MACE-MPA-0 (machine-learned potential) gives monoclinic Mg₅VO₆ (C2/m) a wavenumber of the lowest-lying optical phonon at the Brillouin zone centre (negative if imaginary) of 216.2 cm⁻¹.
r2SCAN+SOC predicts that tetragonal Bi₂O₂S (I4/mmm) (remark: The undoped crystal's own electrons and holes change the coefficient by 10 μV/K or more up to 10¹⁹ per cm³ at 900 K, and the second set's often at heavier doping and lower temperature too. Those values hang on the gap, and on giving electrons and holes the same relaxation time. r2SCAN usually makes a gap too narrow. HSE06 gives these bands a gap of 1.27 eV) has an undoped Seebeck coefficient at 600 K in the density-of-states scattering model of -698 uV/K and an undoped Seebeck coefficient at 900 K in the density-of-states scattering model of -441 uV/K.
DFT-r2SCAN gives Ca6Pt2N (C2/m) a compression modulus of 42 GPa.
MACE-MPA-0 (machine-learned potential) predicts that orthorhombic SrPtAgGe₂ (F222) has a cell volume per atom of 21 A^3/atom.
r2SCAN with HSE06 band edges predicts that a silicon dopant on an antimony site (SiSb) in triclinic Ba₃SrSb₂O₉ (P-1) (site 2i at 0.36 0.69 0.16) has a zero-phonon line (ZPL) for electron capture at q = 0 of 3.14 eV, a Franck-Condon shift d_FC for capture of an electron by a center of charge 0 of 1.39 eV, a mean phonon energy E_ph for capture of an electron by the 0 charge state of 62 meV, a classical electron capture barrier for charge state 0 of 0.55 eV, a luminescence peak if a centre of charge 0 captures an electron radiatively of 1.75 eV and a spectral width of the emission at T = 300 K (e⁻ capture, initial q = 0) of 0.76 eV.
DFT-r2SCAN gives YbAc2Mg (Fm-3m) an orbital-resolved DOS at E_F for Yb 5d (eV⁻¹ per Yb atom) of 0.52, an orbital-resolved DOS at E_F for Yb 4f (eV⁻¹ per Yb atom) of 0.39, an orbital-resolved DOS at E_F for Ac 6d (eV⁻¹ per Ac atom) of 0.75 and an orbital-resolved DOS at E_F for Ac 5f (eV⁻¹ per Ac atom) of 0.12.
DFT-r2SCAN gives the (101) surface of FeAl3 (P42/mnm) (ending in Al over Al and Al) a vacuum work function of 3.8 eV.
DFT-r2SCAN predicts that tetragonal Y₂Ru₅GeB₂ (P4/mbm) has a (ρλ)_max (worst transport axis) of 18.1 ×10⁻¹⁶ Ω m².
r2SCAN+rVV10 gives orthorhombic Fr₂S₂ (Immm) an average Fr Bader charge of 0.80 e and an average S Bader charge of -0.80 e.
phonons alone in PBEsol, at 300 K gives rhombohedral Zr₂B₂C (R-3m) an electron MFP at 300 K of 40.3 nm.
DFT-r2SCAN predicts that monoclinic Y₂Ti₂O₇(111) (C2/m) (top layer O, then O and Y) has a surface energy γ of 1.0 J m⁻².
DFT-r2SCAN predicts that tetragonal YRu₂GeP (I4mm) has a CIELAB lightness L* of 72, an a* value of 0.00, a b* of 6 and a colour coordinate C* (CIELAB) of 6.
HSE06+D3 gives orthorhombic AgSi₂As₃ (Cmc2₁) an electronic dielectric constant of 12.20, a frequency of the softest optical mode at the Brillouin-zone center of 34 cm⁻¹ and a highest zone-centre phonon wavenumber with the longitudinal-optical (LO) correction of 448 cm⁻¹.
DFT-r2SCAN gives trigonal Ba₃MgRe₂O₉ (P-3m1) an E_above_hull of 10 meV atom⁻¹, a cohesion energy of 5.81 eV per atom, a mass per unit volume of 8.00 g/cm³ and a formation energy E_f calculated with spin–orbit coupling (SOC) of -2.577 eV per atom.
r2SCAN+rVV10 gives cubic Fr₂PCl₇ (Fm-3m) a density-of-states mass of conduction electrons of 0.45 m_e, an effective density of states at the conduction band edge at 300 K of 7.5e+18 cm⁻³, an E_CB2 − E_CB1 of 3.74 eV, a valence-band hole effective mass of 1.3 m_e, a hole density-of-states effective mass of 10 m_e and a valence band effective density of states N_v at 300 K of 8e+20 cm⁻³.
HSE06+SOC gives holes in orthorhombic CaYCuSe₃ (Cmcm) a thermopower S with 1e+18 carriers/cm³ at 300 K of 448 uV/K, a thermopower S with 1e+19 carriers/cm³ at 300 K of 257 uV/K, a thermopower S with 1e+20 carriers/cm³ at 300 K of 111 uV/K and a thermopower S with 1e+21 carriers/cm³ at 300 K of 38 uV/K.
DFT-HSE06 predicts that O vacancy in Mg3WO6 (R-3) (site 18f at 0.02 0.2 0.4) (remark: further charges may be stable) has a (+2/+1) defect level above the top of the valence band of 3.81 eV, a (+2/+1) defect level below the bottom of the conduction band of 1.00 eV, a (+1/0) defect level above the top of the valence band of 4.21 eV and a (+1/0) defect level below the bottom of the conduction band of 0.60 eV.
r2SCAN with HSE06's shift predicts that a-Si₀.₅₂Mg₀.₄₈O₁.₅₂ (remark: a learned potential made the glass) has a theoretical E_g (Tauc) of 5.829 eV and a refractive index (633 nm) of 1.584.
r2SCAN+rVV10 gives tetragonal RbKIn₂Te₄ (I422) an E_above_hull of 2 meV atom⁻¹, a cohesion energy of 3.02 eV per atom, a mass per unit volume of 5.13 g/cm³ and a formation energy E_f calculated with spin–orbit coupling (SOC) of -0.882 eV per atom.
r2SCAN+U+rVV10 gives Rb3CrBr6 (R-3c) a ΔE_f of -1.6 eV per atom.
r2SCAN+rVV10 predicts that hexagonal Na₃Sr₃GaAs₄ (P6₃mc) has an E_above_hull of 0.0 meV atom⁻¹, a cohesion energy of 3.24 eV per atom and a mass per unit volume of 3.91 g/cm³.
DFT-r2SCAN predicts that orthorhombic VRhIr₄ (Cmmm) has a volume-specific absorption cross-section σ_abs/V of a small sphere in H₂O (400–700 nm) of 6.5 μm²/μm³ and a volume-specific absorption cross-section σ_abs/V of a small sphere in H₂O (700–1350 nm) of 2.2 μm²/μm³.
DFT-HSE06 gives amorphous Si60Y40 oxynitride with 36% N (remark: a learned potential made the glass) a theoretical electronic gap counting tail states of 4.398 eV.
r2SCAN+rVV10 gives orthorhombic Pd₃S (001)/pyrochlore Gd₂Sn₂O₇ (110) a shortest film–substrate distance of 2.10 Å.
DFT-HSE06 predicts that trigonal Co₂Ga₂Se₅ (P-3m1) (at 4.5 GPa) has a spin polarization near E_F of 100 % and a maximum atom-resolved spin moment of 1.360 Bohr magnetons.
DFT-r2SCAN predicts that orthorhombic Sc₃O₂F₅ (Pnma) has an EFG V_zz (O) of -0.84 ×10²¹ V/m², a (V_xx − V_yy)/V_zz at the O site of 0.99, an absolute value of the nuclear quadrupole coupling constant of oxygen of 0.519 MHz and an O NQR frequency ν_NQR (highest line) of 0.138 MHz.
r2SCAN+SOC gives holes in trigonal Hf₂SeS₃ (P-3m1) (remark: The undoped crystal's own electrons and holes change the coefficient by 10 μV/K or more up to 10¹⁸ per cm³ at 900 K, and the second set's often at heavier doping and lower temperature too. Those values hang on the gap, and on giving electrons and holes the same relaxation time. r2SCAN usually makes a gap too narrow. HSE06 gives these bands a gap of 1.44 eV) a thermopower S with 1e+18 carriers/cm³ at 900 K of 584 uV/K, a thermopower S with 1e+19 carriers/cm³ at 900 K of 500 uV/K, a thermopower S with 1e+20 carriers/cm³ at 900 K of 305 uV/K and a thermopower S with 1e+21 carriers/cm³ at 900 K of 121 uV/K.
DFT-r2SCAN gives orthorhombic Y₂NiB₁₀ (Pbam) an intraband plasma frequency of 3.15 eV, an RMS Fermi velocity of 4.80 ×10⁵ m/s, a bulk resistivity × electron mean free path of 26.1 ×10⁻¹⁶ Ω m², an ω_p,min of 2.69 eV, a maximum plasma energy ħω_p of 3.41 eV and a ρ × λ (best axis) of 21.9 ×10⁻¹⁶ Ω m².
vdW-DF-cx predicts that hexagonal LaCuPb (P6₃mc) has a theoretical band gap of 0.0 eV.
DFT-r2SCAN gives trigonal ScMg₂Rh₃ (P-3m1) an imaginary part of the dielectric constant due to interband transitions at 0.5 eV of 21, an imaginary part of the dielectric constant due to interband transitions at 0.75 eV of 44, an imaginary part of the dielectric constant due to interband transitions at 1 eV of 21, an imaginary part of the dielectric constant due to interband transitions at 1.25 eV of 13, an imaginary part of the dielectric constant due to interband transitions at 1.5 eV of 14 and an imaginary part of the dielectric constant due to interband transitions at 2 eV of 15.
DFT-r2SCAN predicts that orthorhombic Y₂MnRu₃Si₄ (C222) has a cell volume per atom of 16 A^3/atom.
rev-vdW-DF2 gives tetragonal Pd₄Au₃Sn(100) (I4/mmm) (4.2 Å film) a theoretical band gap of 0.0 eV.